Computed values

r2SCAN meta-GGA predicts that a H_i center in V2Ru [I4/mmm] has a change of the cell's net moment with one H atom added of 0.00 μB.